First-principles data

chalcopyrite CdSnP2 [I-42d] | HSEsol | total (electronic + ionic) dielectric constant: 12.2 [measured: static permittivity 11.8 (chalcopyrite, 300 K, unpolarized, infrared)]
triclinic Fe2B2O5 [P-1] | HSE06+D3 (remark: D3 may have made this false) | formation energy per atom: -2.16 eV/atom
tetragonal Mn2IrS4 [P4122] | r2SCAN | SOC-corrected cohesive energy: 4.32 eV/atom
rhombohedral Ca3Y3MnS8 [R-3m] | r2SCAN | shear modulus G: 43.1 GPa | Young's modulus: 107 GPa | lateral contraction ratio ν: 0.24 | crystal density: 3.36 g/cm^3 | modulus of hydrostatic compression: 68.3 GPa | AU: 0.54
alpha-quartz-type AlPO4, Ti substituting for Al (Ti_Al) | r2SCAN with HSE06 band edges | E(0/+1) - E_VBM: 4.36 eV | donor ionization energy (0/+1): 3.36 eV | acceptor ionization energy (-1/0): 6.00 eV | E_CBM - E(-1/0): 1.71 eV | E(-2/-1) - E_VBM: 6.68 eV | E_CBM - E(-2/-1): 1.04 eV
tetragonal CoFeCrO4 [P41] | r2SCAN+U | depth of the opposite-spin VBM below the overall VBM: 0.12 eV | opposite-spin conduction band edge above the CBM: 0.77 eV
hexagonal SrIn2Ag3 [P6/mmm] | PBEsol | softest optical mode frequency at q = 0 (negative if unstable): 23.94 1/cm | 300 K lattice-scattering resistivity in the basal plane: 32.02 micro-ohm cm | c-axis electron-phonon resistivity at 300 K: 17.23 micro-ohm cm | λep: 0.518 | electronic mean free path ℓ at 300 K: 6.461 nm
monoclinic CsRuH2Cl8 [C2/m] | r2SCAN+rVV10 | VB1–VB2 splitting in the spin channel of the VBM: 0.06 eV
Mg3La on Si(001) | r2SCAN | γ_int: 0.06 J m-2
orthorhombic Zn3STe2 [Imm2] | r2SCAN | crystal density: 5.291 g/cm^3 | mean nearest-neighbour (NN) spacing: 2.445 Å | unit-cell edge length a: 4.162 Å | length of lattice vector b: 12.48 Å | c-axis lattice parameter: 5.842 Å | ⟨d⟩ from the Zn site to its 4 NNs: 2.548 Å
rhombohedral YZnPO [R-3m], Zn-site vacancy (V_Zn), Δμ at the growth limit of lowest defect ΔHf | r2SCAN with HSE06 band edges | defect formation energy of the 0 charge state for EF at the valence band edge: 2.14 eV | defect formation energy of the -1 charge state for EF at the valence band edge: 2.16 eV | defect formation energy of the -2 charge state for EF at the valence band edge: 2.25 eV
hexagonal Sc4InC2Bi [P-6m2] | r2SCAN | absorption cross section per unit volume of a small sphere in water from 400 to 700 nm: 19 μm²/μm³ | absorption cross section per unit volume of a small sphere in water from 700 to 1350 nm: 5.9 μm²/μm³
Rb2PtAs2 [Cmcm], holes | HSE06 with spin–orbit coupling | 300 K Seebeck coefficient when doped to 1e+18 carriers per cubic centimeter: 651 μV/K | 300 K Seebeck coefficient when doped to 1e+19 carriers per cubic centimeter: 453 μV/K | 300 K Seebeck coefficient when doped to 1e+20 carriers per cubic centimeter: 253 μV/K | 300 K Seebeck coefficient when doped to 1e+21 carriers per cubic centimeter: 40 μV/K
monoclinic Ge3Si4C3 [Cm], under 12 GPa pressure | HSE06 (remark: doubtful: the k-mesh, or the interpolation on it, may be too coarse) | DOS within ~0.2 eV of EF: 0.096 states/eV per atom
Lu6IrO12 [R-3] | r2SCAN | specific heat capacity at 300 K: 0.265 J/(g K)
monoclinic C6H7NO3 [P21/m], under 3 GPa pressure | HSE06+D3(BJ) | calculated bandgap energy: 3.94 eV
monoclinic SrCuTaS4 [P21/m] | r2SCAN and r2SCAN+rVV10 (remark: has imaginary modes) | optical dielectric constant: 5.24 | refractive index: 2.29 | linear birefringence: 0.392 | normal-incidence reflectance below the band gap: 0.154 | electronic polarizability: 23.8 Å³ per formula unit | highest polar longitudinal optical phonon frequency: 471 1/cm
rhombohedral YInGa2Br6 [R3] | r2SCAN+rVV10 | Vzz(Y): -0.25 ×10²¹ V/m² | EFG asymmetry (Y): 0.00 | Vzz(In): 2.06 ×10²¹ V/m² | EFG asymmetry (In): 0.00 | magnitude of the In quadrupole coupling constant: 38.4 MHz | highest pure quadrupole resonance frequency of indium: 6.40 MHz
tetragonal TiTaMnFe [P4mm] | r2SCAN | Vzz(Ti): -0.33 ×10²¹ V/m² | EFG asymmetry (Ti): 0.00 | magnitude of the Ti quadrupole coupling constant: 1.99 MHz | highest pure quadrupole resonance frequency of titanium: 0.427 MHz | Vzz(Ta): 2.93 ×10²¹ V/m² | EFG asymmetry (Ta): 0.00
monoclinic Ag4SiGeO6 [Cm] | r2SCAN | softest optical mode frequency at q = 0 (negative if unstable): -28.03 1/cm
orthorhombic MgTaO3 [Pnma] | r2SCAN | formation energy per atom: -2.97 eV/atom
tetragonal ZrCuBi [P4/nmm] | rev-vdW-DF2 | atomic volume: 21.6 Å³ per atom
hexagonal LaMg2Ni3 [P6/mmm] | r2SCAN | absorptive part of the interband relative permittivity at 0.5 eV: 27 | absorptive part of the interband relative permittivity at 0.75 eV: 18 | absorptive part of the interband relative permittivity at 1 eV: 14 | absorptive part of the interband relative permittivity at 1.25 eV: 20 | absorptive part of the interband relative permittivity at 1.5 eV: 22 | absorptive part of the interband relative permittivity at 2 eV: 16
2H-WSe2 [P63/mmc], Ce substituting for W (Ce_W), 1 out of 8 | rVV10 (remark: doubtful: the moment doesn't fit the electron count, so bands are partly filled on this k-mesh) | net spin magnetic moment per cell: 1.062 μ_B | largest single-site spin moment (m_max): 0.151 μ_B